First-principles data

Q: What does DFT-r2SCAN give for trigonal La3N2S in P-3m1, #164 (remark: metallic, and in good metals electrons carry most of the heat)?
A: The electronic thermal conductivity κ_e at 300 K estimated using the Wiedemann-Franz law is 20 W m-1 K-1, the B/G is 1.92, the speed of longitudinal sound waves is 5.42 km/s, the shear-wave speed c_s is 3.01 km/s, the Debye velocity is 3.35 km/s, the T_D is 363 K and the minimum lattice contribution to the thermal conductivity is 0.84 W m-1 K-1.

Q: What does r2SCAN with HSE06 band edges give for a Mg self-interstitial in hexagonal Mg3BN3 in P6_3/mmc, #194 (optimal growth conditions for forming the defect) (remark: further charges may be stable)?
A: The defect formation energy with E_F halfway between the VBM and CBM is 0.93 eV.

Task: estimate the DFT-HSE06 result for rhombohedral rubidium zinc lead antimonide (Rb4Zn7Pb6Sb10) in R3c, #161.
Answer: average volume per atom 32.4 Å³/atom

Q: What does DFT-PBEsol give for Al6AsN5 in P31m?
A: The bulk elastic modulus is 166 GPa.

Q: What does SevenNet-l3i5 (machine-learned potential) give for MgZn7S4O4 in Cm?
A: The average volume per atom is 16.0 Å³/atom.

Q: What does r2SCAN+rVV10 give for Pt2Te2Se in R-3m?
A: The CIELAB lightness is 82, the a* value is 2, the CIELAB b* is 6 and the chroma C* is 6.

Task: estimate the DFT-r2SCAN result for RhPd2Sb6 in P-31m.
Answer: optical absorption per unit volume of a small spherical particle in water between 400 and 700 nm 11 μm²/μm³ and optical absorption per unit volume of a small spherical particle in water between 700 and 1350 nm 3.5 μm²/μm³

Task: estimate the r2SCAN+rVV10 result for monoclinic La3AsNS in P2_1/m, #11.
Answer: N NQCC (absolute value) 0.634 MHz, highest N NQR frequency 0.536 MHz, electric field gradient (EFG) V_zz at sulfur nuclei 0.83 ×10²¹ V/m², S quadrupolar asymmetry parameter η_Q 0.75, S NQCC (absolute value) 1.40 MHz and highest S NQR frequency 0.760 MHz

Q: What does DFT-r2SCAN give for tetragonal silver gold antimonide (Ag3Au12Sb) in P4/mmm, #123?
A: The ω_p is 5.72 eV, the RMS Fermi velocity is 9.01 ×10⁵ m/s, the electrical resistivity times electron MFP is 14.6 ×10⁻¹⁶ Ω m², the smallest principal plasma frequency is 5.46 eV, the maximum plasma energy ħω_p is 5.85 eV and the resistivity scaling figure of merit ρλ for the best axis is 14.0 ×10⁻¹⁶ Ω m².

Task: estimate the DFT-r2SCAN result for tetragonal Mn-Rh-Al compound MnRh4Al3 in I4/mmm, #139.
Answer: resistivity × MFP, worst axis 25.0 ×10⁻¹⁶ Ω m² and current spin polarisation P 13 %

Task: estimate the r2SCAN+rVV10 result for monoclinic rubidium silver zirconium telluride (RbAgZrTe3) in P2_1/m, #11.
Answer: average atomic basin volume of rubidium from Bader analysis 28.6 Å³, average atomic basin volume of silver from Bader analysis 21.4 Å³, average atomic basin volume of zirconium from Bader analysis 15.2 Å³ and average atomic basin volume of tellurium from Bader analysis 42.4 Å³

Task: estimate the DFT-r2SCAN result for triclinic barium silver chromium oxide (BaAgCr2O8) in P-1, #2.
Answer: Ag 4d PDOS per atom integrated over occupied states 9.3, silver 4d band centre (filled states only, valence band top at zero) -2.84 eV, Ba 5p PDOS per atom integrated over occupied states 5.9, barium 5p band centre (filled states only, valence band top at zero) -10.97 eV, Cr 3d PDOS per atom integrated over occupied states 3.9 and chromium 3d band centre (filled states only, valence band top at zero) -4.27 eV

Task: estimate the r2SCAN+rVV10 result for RuBr3F in P2/c.
Answer: density of electronic states at ε_F 0.35 per eV per atom

Q: What does DFT-r2SCAN give for PbZrO3 in Pnma?
A: The C11 is 256 GPa, the C12 is 111 GPa, the C13 is 118 GPa, the C22 is 264 GPa, the C23 is 137 GPa and the C33 is 228 GPa.

Task: estimate the DFT-r2SCAN result for Ba2AmSnO6 in Fm-3m.
Answer: magnetic polarization J 0.38 T

Task: estimate the DFT-r2SCAN result for tetragonal AgBS2 in I-42d, #122.
Answer: minimum B–S interatomic distance 1.95 Å and minimum Ag–S interatomic distance 2.55 Å

Task: estimate the HSE06 with spin–orbit coupling result for conduction electrons in orthorhombic BPS4 in I222, #23.
Answer: 600 K Seebeck coefficient when doped to 1e+18 carriers per cubic centimeter -642 μV/K, 600 K Seebeck coefficient when doped to 1e+19 carriers per cubic centimeter -444 μV/K, 600 K Seebeck coefficient when doped to 1e+20 carriers per cubic centimeter -250 μV/K and 600 K Seebeck coefficient when doped to 1e+21 carriers per cubic centimeter -89 μV/K

Task: estimate the r2SCAN+rVV10 result for monoclinic Ca-La-Co compound CaLaCo in C2/m, #12.
Answer: net spin moment 0.00 μB/atom

Task: estimate the DFT-r2SCAN result for tetragonal Zn-In compound ZnIn2 in I4/mcm, #140.
Answer: reflectivity at 450 nm 90 %, reflectivity at 550 nm 90 %, reflectivity at 633 nm 90 % and reflectivity at 650 nm 90 %

Task: estimate the r2SCAN+U result for rhombohedral barium manganese oxide (Ba3Mn2O8) in R-3m, #166.
Answer: computed smallest direct band-gap energy E_g,dir 2.16 eV

Q: What does r2SCAN+rVV10 give for tetragonal Cu4Te2SeCl in I-42m, #121?
A: The bulk elastic modulus is 62 GPa.

Task: estimate the DFT-PBEsol result for monoclinic lithium vanadium sulfide (LiVS3) in Cm, #8.
Answer: ΔH_f -0.77 eV per atom

Task: estimate the r2SCAN with HSE06 band edges result for a Ti vacancy in monoclinic titanium iridium bismuth arsenide (Ti2Ir2BiAs) in Pm, #6 (site 1b, x/a = 0.61, y/b = 0.5, z/c = 0.88) (remark: further charges may be stable).
Answer: unpaired-electron count n_unp at a net charge of +1 1, unpaired-electron count n_unp at a net charge of -3 1 and unpaired-electron count n_unp at a net charge of -4 0.00

Q: What does r2SCAN+rVV10 give for rhombohedral sodium neptunium plutonium sulfide (Na3NpPu3S8) in R-3m, #166?
A: The E_above_hull is 39 meV/atom, the cohesive energy (E_coh) is 4.82 eV per atom, the theoretical density is 5.77 g cm⁻³ and the E_form (SOC) is -1.872 eV per atom.